{"formula": "TiW2", "sg": "#65", "xc": "DFT (r2SCAN)", "unit cell volume [Å³]": 190.1, "number of atoms in the cell": 12}
{"formula": "Cl6CrCs2Sn", "sg": "#139", "xc": "r²SCAN+U", "unit cell volume (Z = 2) [Å³]": 604.4}